First-principles data

r2SCAN+rVV10 gives RbTlMgCl6 in P312, No. 149 a principal component of the electric field gradient at the magnesium site of -0.062 ×10²¹ V/m², an electric field gradient asymmetry η at the magnesium nucleus of 0.00, a magnitude of the Mg quadrupole coupling constant of 0.298 MHz, a highest Mg NQR frequency of 0.089 MHz, a principal component of the electric field gradient at the chlorine site of 11.3 ×10²¹ V/m² and an electric field gradient asymmetry η at the chlorine nucleus of 0.68. r2SCAN+rVV10 predicts that Ag2MnGeTe4 in I-42m, No. 121 has a principal component of the electric field gradient at the germanium site of 0.71 ×10²¹ V/m², an electric field gradient asymmetry η at the germanium nucleus of 0.14, a magnitude of the Ge quadrupole coupling constant of 3.36 MHz, a highest Ge NQR frequency of 0.559 MHz, a principal component of the electric field gradient at the tellurium site of 48.4 ×10²¹ V/m² and an electric field gradient asymmetry η at the tellurium nucleus of 0.16. r2SCAN+U+rVV10 gives CsAgCrCl6 in C2 a principal component of the electric field gradient at the chromium site of 1.37 ×10²¹ V/m², an electric field gradient asymmetry η at the chromium nucleus of 0.07, a magnitude of the Cr quadrupole coupling constant of 4.96 MHz and a highest Cr NQR frequency of 2.48 MHz. r2SCAN+U gives CsMoF5 in C2/c a principal component of the electric field gradient at the cesium site of 1.26 ×10²¹ V/m², an electric field gradient asymmetry η at the cesium nucleus of 0.21, a magnitude of the Cs quadrupole coupling constant of 0.104 MHz, a highest Cs NQR frequency of 0.022 MHz, a principal component of the electric field gradient at the molybdenum site of -1.62 ×10²¹ V/m² and an electric field gradient asymmetry η at the molybdenum nucleus of 0.29. r2SCAN+rVV10 gives ReTeSCl4 in I-4, No. 82 a principal component of the electric field gradient at the rhenium site of -6.51 ×10²¹ V/m², an electric field gradient asymmetry η at the rhenium nucleus of 0.51, a magnitude of the Re quadrupole coupling constant of 305 MHz, a highest Re NQR frequency of 87.5 MHz, a principal component of the electric field gradient at the tellurium site of -93.4 ×10²¹ V/m² and an electric field gradient asymmetry η at the tellurium nucleus of 0.15. r²SCAN predicts that Sr13Al6Si8O in C2/m has a principal component of the electric field gradient at the oxygen site of 4.27 ×10²¹ V/m², an electric field gradient asymmetry η at the oxygen nucleus of 0.73, a magnitude of the O quadrupole coupling constant of 2.64 MHz and a highest O NQR frequency of 0.732 MHz. r²SCAN gives LiSr2Pt4Ge3 in P-4m2, No. 115 a principal component of the electric field gradient at the lithium site of 0.09 ×10²¹ V/m², an electric field gradient asymmetry η at the lithium nucleus of 0.00, a magnitude of the Li quadrupole coupling constant of 0.087 MHz, a highest Li NQR frequency of 0.043 MHz, a principal component of the electric field gradient at the strontium site of -2.26 ×10²¹ V/m² and an electric field gradient asymmetry η at the strontium nucleus of 0.10. r²SCAN predicts that YAu3In in Pmmn has a principal component of the electric field gradient at the yttrium site of -8.73 ×10²¹ V/m², an electric field gradient asymmetry η at the yttrium nucleus of 0.61, a principal component of the electric field gradient at the indium site of -12.1 ×10²¹ V/m², an electric field gradient asymmetry η at the indium nucleus of 0.39, a magnitude of the In quadrupole coupling constant of 225 MHz and a highest In NQR frequency of 37.1 MHz. r²SCAN gives BiNbSe2 in R-3m, No. 166 a principal component of the electric field gradient at the bismuth site of 60.3 ×10²¹ V/m², an electric field gradient asymmetry η at the bismuth nucleus of 0.00, a magnitude of the Bi quadrupole coupling constant of 615 MHz, a highest Bi NQR frequency of 103 MHz, a principal component of the electric field gradient at the niobium site of -7.45 ×10²¹ V/m² and an electric field gradient asymmetry η at the niobium nucleus of 0.00. r2SCAN+U predicts that Tl2FeP2O6 in C2/m, No. 12 has a principal component of the electric field gradient at the thallium site of 7.36 ×10²¹ V/m², an electric field gradient asymmetry η at the thallium nucleus of 0.31, a principal component of the electric field gradient at the iron site of 16.1 ×10²¹ V/m², an electric field gradient asymmetry η at the iron nucleus of 0.35, a principal component of the electric field gradient at the phosphorus site of -1.09 ×10²¹ V/m² and an electric field gradient asymmetry η at the phosphorus nucleus of 0.96. r²SCAN gives Y2FeGaC in P4/mmm, No. 123 a principal component of the electric field gradient at the yttrium site of -15.3 ×10²¹ V/m², an electric field gradient asymmetry η at the yttrium nucleus of 0.28, a principal component of the electric field gradient at the iron site of -11.2 ×10²¹ V/m², an electric field gradient asymmetry η at the iron nucleus of 0.12, a principal component of the electric field gradient at the gallium site of -0.79 ×10²¹ V/m² and an electric field gradient asymmetry η at the gallium nucleus of 0.56. r2SCAN+U+rVV10 gives Rb3CuCd2Cl9 in C2/m, No. 12 a principal component of the electric field gradient at the copper site of -17.0 ×10²¹ V/m², an electric field gradient asymmetry η at the copper nucleus of 0.01, a magnitude of the Cu quadrupole coupling constant of 90.5 MHz, a highest Cu NQR frequency of 45.2 MHz, a principal component of the electric field gradient at the cadmium site of -5.08 ×10²¹ V/m² and an electric field gradient asymmetry η at the cadmium nucleus of 0.17. r²SCAN gives Ta6VAl in Pm-3, No. 200 a principal component of the electric field gradient at the tantalum site of 28.4 ×10²¹ V/m², an electric field gradient asymmetry η at the tantalum nucleus of 0.71, a magnitude of the Ta quadrupole coupling constant of 2179 MHz, a highest Ta NQR frequency of 442 MHz, a principal component of the electric field gradient at the vanadium site of 0.00 ×10²¹ V/m² and a principal component of the electric field gradient at the aluminum site of 0.00 ×10²¹ V/m². r2SCAN+rVV10 gives ordered BaTe0.5S0.5 in P6_3/mmc, No. 194 a principal component of the electric field gradient at the sulfur site of -0.66 ×10²¹ V/m², an electric field gradient asymmetry η at the sulfur nucleus of 0.00, a magnitude of the S quadrupole coupling constant of 1.10 MHz and a highest S NQR frequency of 0.552 MHz. r2SCAN+rVV10 predicts that KMgInP2 in C2/m, No. 12 has a principal component of the electric field gradient at the potassium site of -2.11 ×10²¹ V/m², an electric field gradient asymmetry η at the potassium nucleus of 0.30, a magnitude of the K quadrupole coupling constant of 3.07 MHz, a highest K NQR frequency of 1.56 MHz, a principal component of the electric field gradient at the magnesium site of 0.88 ×10²¹ V/m² and an electric field gradient asymmetry η at the magnesium nucleus of 0.50. r²SCAN gives Y3ZrCo8 in R3m a principal component of the electric field gradient at the zirconium site of 0.22 ×10²¹ V/m², an electric field gradient asymmetry η at the zirconium nucleus of 0.00, a magnitude of the Zr quadrupole coupling constant of 0.928 MHz and a highest Zr NQR frequency of 0.278 MHz. r²SCAN gives TaNiVS4 in Imma a principal component of the electric field gradient at the nickel site of -4.34 ×10²¹ V/m², an electric field gradient asymmetry η at the nickel nucleus of 0.51, a magnitude of the Ni quadrupole coupling constant of 17.0 MHz, a highest Ni NQR frequency of 8.86 MHz, a principal component of the electric field gradient at the tantalum site of 9.86 ×10²¹ V/m² and an electric field gradient asymmetry η at the tantalum nucleus of 0.01. r2SCAN+rVV10 predicts that Ba3InBi in C2/m, No. 12 has a principal component of the electric field gradient at the indium site of 7.97 ×10²¹ V/m², an electric field gradient asymmetry η at the indium nucleus of 0.25, a magnitude of the In quadrupole coupling constant of 149 MHz, a highest In NQR frequency of 24.7 MHz, a principal component of the electric field gradient at the bismuth site of 12.9 ×10²¹ V/m² and an electric field gradient asymmetry η at the bismuth nucleus of 0.06. r2SCAN+rVV10 predicts that C16H16BrNO3 in P-1 has a principal component of the electric field gradient at the nitrogen site of -8.63 ×10²¹ V/m², an electric field gradient asymmetry η at the nitrogen nucleus of 0.10, a magnitude of the N quadrupole coupling constant of 4.26 MHz, a highest N NQR frequency of 3.30 MHz, a principal component of the electric field gradient at the bromine site of 71.7 ×10²¹ V/m² and an electric field gradient asymmetry η at the bromine nucleus of 0.07. r2SCAN+rVV10 predicts that Y2NBr2Cl in C2/m, No. 12 has a principal component of the electric field gradient at the nitrogen site of 1.76 ×10²¹ V/m², an electric field gradient asymmetry η at the nitrogen nucleus of 0.34, a magnitude of the N quadrupole coupling constant of 0.872 MHz, a highest N NQR frequency of 0.729 MHz, a principal component of the electric field gradient at the chlorine site of 3.41 ×10²¹ V/m² and an electric field gradient asymmetry η at the chlorine nucleus of 0.10. r²SCAN predicts that BaRh4P2 in P4_2/mnm, No. 136 has a principal component of the electric field gradient at the phosphorus site of -1.86 ×10²¹ V/m² and an electric field gradient asymmetry η at the phosphorus nucleus of 0.88. r²SCAN predicts that Sr2Rh6As5 in I4/mmm, No. 139 has a principal component of the electric field gradient at the strontium site of -2.87 ×10²¹ V/m², an electric field gradient asymmetry η at the strontium nucleus of 0.00, a magnitude of the Sr quadrupole coupling constant of 21.1 MHz and a highest Sr NQR frequency of 3.52 MHz. r²SCAN predicts that SrCaGe2N4 in I-4 has a principal component of the electric field gradient at the strontium site of 8.09 ×10²¹ V/m², an electric field gradient asymmetry η at the strontium nucleus of 0.00, a magnitude of the Sr quadrupole coupling constant of 59.7 MHz, a highest Sr NQR frequency of 9.94 MHz, a principal component of the electric field gradient at the calcium site of 5.56 ×10²¹ V/m² and an electric field gradient asymmetry η at the calcium nucleus of 0.00. r²SCAN gives Sc3BBi in Cmmm, No. 65 a principal component of the electric field gradient at the boron site of -0.07 ×10²¹ V/m², an electric field gradient asymmetry η at the boron nucleus of 0.27, a magnitude of the B quadrupole coupling constant of 0.070 MHz, a highest B NQR frequency of 0.035 MHz, a principal component of the electric field gradient at the bismuth site of 3.86 ×10²¹ V/m² and an electric field gradient asymmetry η at the bismuth nucleus of 0.49.